DFT results

Calculations on RbPbAs (P63mc) with hybrid DFT (HSE06) yield a conventional cell volume of 214.4 Å³, a number of formula units Z of 2 and a volume per atom of 35.73 Å³. With DFT (r2SCAN), we obtain for BaAl2Se4 (I422) a volume of the conventional unit cell of 407.9 Å³ and a number of atoms in the cell of 14. Calculations on Co3AuAl4 (P3m1) with rVV10 yield a volume of the unit cell (8 atoms) of 113.3 Å³. Calculations on Hf2NS (P63/mmc, hexagonal) with DFT (r2SCAN) yield a cell volume V of 114.9 Å³ and a number of atoms in the cell of 8. Calculations on ilmenite-type cadmium metagermanate with DFT (r2SCAN) yield a unit cell volume (hexagonal axes) of 339.6 Å³ and a number of formula units Z of 6. Calculations on ScPSe4 (P-1, triclinic) with r²SCAN+rVV10 yield a unit cell volume of 302.5 Å³, a number of atoms in the cell of 12 and a volume per atom of 25.21 Å³. Calculations on CrRuTe3 (P-6m2, hexagonal) with r²SCAN+rVV10 yield a cell volume V (Z = 2) of 245.0 Å³. With DFT (PBEsol), we obtain for CuTl3P2Te2 (P-4m2, tetragonal) a cell volume of 231.2 Å³ and a number of formula units Z of 1. Calculations on antiperovskite Nd3InN (Pm-3m) with DFT (r2SCAN) yield a unit cell volume (5 atoms) of 127.1 Å³ and a volume per atom of 25.42 Å³. Calculations on Cu2Al2SO3 (Cm, monoclinic) with SevenNet-0 (machine-learned potential) yield a unit cell volume (Z = 2) of 182.9 Å³. With DFT (PBE), we obtain for CdCu2 (I4/mmm, tetragonal) a cell volume V of 89.22 Å³ and a number of atoms in the cell of 6. With PET-MAD-S 1.6 (machine-learned potential), we obtain for MgP4 (P21/c) a cell volume of 197.8 Å³ and a number of atoms in the cell of 10. Calculations on RbCuS2 (Cmcm, orthorhombic) with DFT (r2SCAN) yield a unit-cell volume (Z = 4) of 511.2 Å³. Calculations on Bi3AlO6 (Cmc21) with r²SCANh yield a unit cell volume of 606.0 Å³ and a number of formula units Z of 4. With MACE-MPA-0 (machine-learned potential), we obtain for SnGeSi2O8 (Pmmm, orthorhombic) a volume of the unit cell of 115.7 Å³ and a number of formula units Z of 1. Calculations on Al2S2IBr (P1, triclinic) with HSE06+D3 yield a volume of the unit cell of 180.2 Å³ and a number of formula units Z of 1. With OFR2, we obtain for ordered ScSe0.2S0.8 (Immm, orthorhombic) a volume of the conventional unit cell (20 atoms) of 356.8 Å³. Calculations on CrMn2CoN (P4/mmm, tetragonal) with DFT (r2SCAN) yield a unit cell volume of 60.60 Å³ and a number of formula units Z of 1. With SCAN, we obtain for SrAl2Si2 (P-3m1, trigonal) a volume of the unit cell of 112.9 Å³ and a number of atoms in the cell of 5. With rVV10, we obtain for 1T-platinum diselenide a unit-cell volume (3 atoms) of 65.34 Å³. With rev-vdW-DF2, we obtain for PbSnO3 (lead metastannate) (R-3, rhombohedral) a unit-cell volume (hexagonal axes) of 493.5 Å³ and a number of atoms in the cell of 30. With DFT (LDA), we obtain for AuCuSn2 (P-3m1, trigonal) a cell volume of 78.91 Å³, a number of atoms in the cell of 4 and a volume per atom of 19.73 Å³. Calculations on Cu2ZnGeSe4 (copper zinc germanium selenide) (Fmm2, orthorhombic) with DFT (r2SCAN) yield a volume of the unit cell of 697.0 Å³, a number of atoms in the cell of 32 and a volume per atom of 21.78 Å³. Calculations on AgAlS2 (silver aluminum sulfide) (Aem2, orthorhombic) with DFT (PBEsol) yield a cell volume of 666.9 Å³, a number of atoms in the cell of 32 and a volume per atom of 20.84 Å³.